DFT results

monoclinic TiLiK2Br6 in #14 | r2SCAN+U+rVV10 | E above hull: 0.0 meV/atom | density: 3.63 g/cm^3